DFT results

Q: What does rSCAN give for YCuF6 [No. 148] (remark: other calculations of this phase find no net moment)?
A: The total magnetic moment is 2.0 μB per formula unit.

Q: What does r2SCAN+rVV10 give for chalcopyrite ZnGeAs2?
A: The magnetic moment per formula unit is 0.00 μB.

Q: What does r2SCAN give for monoclinic Cu2SnS3?
A: The magnetic moment is 0.00 μB/formula unit.

Q: What does r2SCAN+rVV10 give for NaGeNSe [No. 29]?
A: The total spin moment is 0.00 μB per formula unit.

Q: What does r2SCAN+U give for Mn2Fe(PO4)3 [No. 6]?
A: The total magnetic moment per formula unit is 0.50 μ_B.

Q: What does WC give for Sr2NdIn [No. 225] (remark: another spin order may be lower)?
A: The magnetic moment is 4.62 μB/formula unit.

Q: What does r2SCAN give for Lu2ZnO4 [No. 36]?
A: The magnetic moment is 0.00 μB/formula unit.

Task: estimate the r2SCAN result for RbPt2Be2 [No. 139].
Answer: total spin moment 0.00 μB per formula unit

Q: What does r2SCAN give for NaBaScGe2O7 [No. 2]?
A: The magnetic moment per formula unit is 0.00 μB.

Q: What does optB86b-vdW give for Ba2ZnAs2S6 [No. 4]?
A: The net magnetic moment is 0.00 μB per formula unit.

Q: What does r2SCAN give for Sr3VO6 [Cmc21]?
A: The magnetic moment per formula unit is 0.00 μB.

Q: What does HSE06 give for InAt [No. 225]?
A: The total magnetic moment is 0.00 μB/formula unit.

Q: What does r2SCAN give for CeYN2 [No. 166]?
A: The magnetic moment is 0.00 μB/formula unit.

Task: estimate the PW91 result for CoF2 [P42/mnm].
Answer: total magnetic moment per formula unit 0.00 μB

Task: estimate the r2SCAN result for Sn5Si [No. 2].
Answer: magnetic moment 0.00 μB per formula unit

Q: What does r2SCAN give for CsAg [No. 221]?
A: The net moment per formula unit is 0.00 μB.